Computed values

Crystal & Symmetry & Functional & Photoluminescence (PL) emission energy of divalent manganese from r2SCAN with a Hubbard U correction [eV] \\
\hline
SrCaBe4N4 & P-3m1 & r2SCAN+U, scaled to measurement & 1.62 \\
Ca2ZnO3 & Cmc21 & r2SCAN+U, scaled to measurement & 1.73 \\